Calculated properties

We ran r2SCAN meta-GGA on MoWCr4 (Pmma) and found that its density of states within about 0.4 eV of the Fermi energy is 1.210 states/eV per atom. When the N_Ga[0] defect (site 1 of 6) in Ga6N5Sb (Pm, No. 6) (24-atom cell) is calculated with r2SCAN meta-GGA, the density of states within about 0.4 eV of the Fermi energy is 0.107 states/eV per atom. We ran r2SCAN meta-GGA on the Nb_Ti defect in C15 TiCo2 (Fd-3m, No. 227) (1 in 8) and found that its density of states within about 0.4 eV of the Fermi energy is 1.334 states/eV per atom. When Ba3ZrTa2O9 (P4/mmm, No. 123) is calculated with HSE06 hybrid DFT, the density of states within about 0.4 eV of the Fermi energy is 0.161 states/eV per atom.